monoclinic HfTiMo$_{2}$N$_{2}$ (hafnium titanium molybdenum nitride) (Pm), [001], [010] shear strain component = +4.5% | DFT-LDA | density of states within about 0.2 eV of the Fermi energy 0.444 states/eV per atom | ΔE vs. the undeformed cell 13.33 meV/atom | shear stress 7.647 GPa
tetragonal Na$_{2}$RbPSe$_{4}$ (P$\bar{4}$2$_{1}$c) | r2SCAN + spin-orbit coupling | band gap E$_{g}$ including spin-orbit coupling (r2SCAN) 1.78 eV
monoclinic Sr$_{3}$Si$_{2}$P$_{4}$ (C2/c), mobile electrons | HSE06 + spin-orbit coupling | Seebeck coefficient at 900 K and a carrier concentration of 1e+18 cm⁻³ -610 μV/K | Seebeck coefficient at 900 K and a carrier concentration of 1e+19 cm⁻³ -414 μV/K | Seebeck coefficient at 900 K and a carrier concentration of 1e+20 cm⁻³ -231 μV/K | Seebeck coefficient at 900 K and a carrier concentration of 1e+21 cm⁻³ -87 μV/K
CsTl2HCl4 (#42) | r2SCAN+rVV10 | closest H–Cl contact distance 1.56 angstrom | closest Tl–Cl contact distance 3.11 angstrom | closest Cs–Cl contact distance 3.40 angstrom
U2Os2Zn (Immm) | DFT (r2SCAN) | volume magnetization μ$_{0M}$ 0.33 T | spin polarization of the density of states at the Fermi level 58 %
orthorhombic Ni$_{3}$Al$_{5}$ intermetallic (Cmmm) | SevenNet-0 (machine-learned potential) | elastic Debye temperature θ$_{D}$ 363.6 K
Mg2InBi2 (P4/mbm) | r2SCAN+rVV10 | color coordinate L* 87 | CIELAB red-green coordinate a* -2 | b* (CIELAB color) 0.00 | C*$_{ab}$ 2
tetragonal ZrAgSn$_{2}$ intermetallic (P4/nmm) | DFT (r2SCAN) | per-atom electron population of the occupied Sn(5p) states 2.8 | normalized first moment of the occupied Sn 5p projected density of states about E$_{F}$ -2.96 eV
tetragonal Ag$_{2}$AlGaS$_{4}$ (silver aluminum gallium sulfide) (I$\bar{4}$), 1/1 superlattice | EV93 | electron band mass 0.25 mₑ
cubic Mg$_{6}$ZrO$_{8}$ (magnesium zirconium oxide) (Fm$\bar{3}$m) | DFT (r2SCAN) (remark: doubtful) | hole effective mass (harmonic mean over directions) 2.026 mₑ
Y5Ir4In (P4/mmm) | DFT (r2SCAN) | electric field gradient V$_{zz}$ at In -13.3 ×10²¹ V/m² | EFG asymmetry parameter η at the In site 0.00 | magnitude of the In quadrupole coupling constant 248 MHz | highest ν$_{NQR}$(In) 41.3 MHz
orthorhombic Ba$_{2}$Si (barium silicide) (Pnma), carbon replacing silicon | DD-RSH-CAM (remark: further charges may be stable) | (2+/+) defect level above the top of the valence band 0.01 eV | (2+/+) defect level below the bottom of the conduction band 0.17 eV
tetragonal Sc$_{2}$AlN$_{3}$ (scandium aluminum nitride) (I4/mmm), +2% equibiaxial strain in (001) | DFT (r2SCAN) | V/N 10.8 Å3/atom
monoclinic Nd$_{2}$CoPtO$_{6}$ (neodymium cobalt platinum oxide) (P2$_{1}$/c) | r2SCAN+U (remark: 4f levels left out) | E_above_hull 0.0 meV/atom | crystal density 8.62 g/cm³ | μ$_{net}$ without 4f moments 0.00 μB per formula unit | formation energy with SOC -2.432 eV per atom
Hg4SiGe3 (Pmm2) | hybrid DFT (HSE06) (remark: doubtful: it includes the strain energy of another functional's geometry) | E$_{form}$ 0.23 eV per atom
Ruddlesden–Popper Ru$_{3}$Sr$_{4}$O$_{10}$ (Cmce), neutral strontium vacancy, lattice site 8d, (x, y, z) = (0.3, 0, 0), μ_Sr at the Sr-rich limit | DFT (r2SCAN) | formation energy without structural relaxation 6.55 eV | total magnetic moment change ΔM 2 μ_B
ScPdCuSn (F-43m) | DFT (r2SCAN) | bulk modulus K 124 GPa
tetragonal Sr$_{2}$Zn$_{3}$GaSn$_{4}$ intermetallic (P$\bar{4}$m2) | DFT (r2SCAN) | interband contribution to ε$_{2}$ at 0.5 eV 34 | interband contribution to ε$_{2}$ at 0.75 eV 14 | interband contribution to ε$_{2}$ at 1 eV 16 | interband contribution to ε$_{2}$ at 1.25 eV 15 | interband contribution to ε$_{2}$ at 1.5 eV 17 | interband contribution to ε$_{2}$ at 2 eV 25
tetragonal CaCdMo$_{2}$O$_{8}$ (calcium cadmium molybdenum oxide) (I$\bar{4}$) | SCAN | median energy of optical transitions 7.520 eV
tetragonal Zr$_{2}$ZnAl intermetallic (P4/mmm) | DFT (r2SCAN) | electric field gradient V$_{zz}$ at Zr 3.00 ×10²¹ V/m² | EFG asymmetry parameter η at the Zr site 0.07 | magnitude of the Zr quadrupole coupling constant 12.8 MHz | highest ν$_{NQR}$(Zr) 3.83 MHz | electric field gradient V$_{zz}$ at Zn -3.86 ×10²¹ V/m² | EFG asymmetry parameter η at the Zn site 0.00
cubic VCrMnGe (vanadium chromium manganese germanide) (F$\bar{4}$3m) | DFT (r2SCAN) (remark: doubtful) | V/N 12.4 Å3/atom
Ni9Ir2Zn (P-3m1), (10-11) surface | DFT (r2SCAN) | work function 4.67 eV
LiNbO3-type TiMgO$_{3}$ (R3c), chlorine replacing oxygen | r2SCAN with HSE06 band edges (remark: further charges may be stable) | luminescence band width at 300 K for capture of a hole by the defect with charge 0 0.63 eV
triclinic Ta$_{2}$HfNbC$_{2}$ (tantalum hafnium niobium carbide) (P$\bar{1}$) | PBEsol+DMFT | highest long-lived on-site d-electron moment in the paramagnetic (PM) phase 0.081 μ_B | largest equal-time local magnetic moment of any d shell 1.683 μ_B | effective mass enhancement 1.021
ScTeI7 (P21/c) | r2SCAN+rVV10 | crystal density 4.88 g/cm³ | E$_{compound}$ − E$_{competing}$ phases 12 meV/atom | cohesive energy E$_{c}$ 2.58 eV per atom
Fm-3m TiN(100) on F-43m CdS(100) | r2SCAN+rVV10 with HSE06 band edges (remark: this method failed a lab check: a barrier's change between two metals on one substrate) | n-type Schottky barrier height -0.236 eV | p-type Schottky barrier height 2.35 eV
a-Ge–Si–As–Se (9 at.% Ge, 29 at.% Si, 27 at.% As and 35 at.% Se) | r2SCAN+rVV10 (remark: a learned potential made the glass) | average Z*(As) -0.52 e | average Z*(Ge) 1.72 e | average Z*(Se) -1.45 e | average Z*(Si) 1.72 e
monoclinic Ba$_{2}$GdMoO$_{6}$ (barium gadolinium molybdenum oxide) (C2/m) | r2SCAN+U | average Bader volume of Ba 22.9 Å^3 | average Bader volume of Gd 13.8 Å^3 | average Bader volume of Mo 9.2 Å^3 | average Bader volume of O 13.8 Å^3
monoclinic ZnCu$_{2}$SiSSe$_{3}$ (Cm) | WC | electron band mass 0.10 mₑ
MgCd4S5 (I-4), temperature: 300, mass of: Mg, mass: 112.4 | Boltzmann equation in r2SCAN+rVV10, with Mg's mass set to 112.4 | off-diagonal share of the phonon thermal conductivity at 300 K from r2SCAN Boltzmann transport with one atomic species assigned a different mass 1.24 % | Γ$_{4ph}$/Γ$_{total}$ of heat-carrying phonons at 300 K (r2SCAN, BTE, mass of one element changed) 28.5 % | mean free path above which phonons carry half of the heat at 300 K (Boltzmann transport equation, r²SCAN, altered mass for one element) 161.6 nm | a-axis lattice thermal conductivity κ$_{lat}$ at 300 K with mass substitution on one element (r2SCAN, phonon BTE) 10.93 W/m·K | r2SCAN lattice thermal conductivity κ$_{lat}$ in the b direction at 300 K from the Boltzmann transport equation with one element's mass altered 10.93 W/m·K | lattice thermal conductivity along the c axis at 300 K (BTE, r2SCAN, one element's mass modified) 8.91 W/m·K
Fm-3m ZrB12(111) on C2/m NbAs2(10-1) | r2SCAN+rVV10 | work of separation W$_{sep}$ 2.18 J/m2 | smallest cross-interface atomic separation 2.07 angstrom | work function difference (ZrB$_{12}$ minus NbAs$_{2}$) 0.305 eV
trigonal Ba$_{3}$Zn$_{2}$In$_{2}$Ge$_{4}$ (barium zinc indium germanide) (P$\bar{3}$m1) | DFT (r2SCAN) | interband contribution to ε$_{2}$ at 0.5 eV 7.2 | interband contribution to ε$_{2}$ at 0.75 eV 7.5 | interband contribution to ε$_{2}$ at 1 eV 8.4 | interband contribution to ε$_{2}$ at 1.25 eV 16 | interband contribution to ε$_{2}$ at 1.5 eV 25 | interband contribution to ε$_{2}$ at 2 eV 15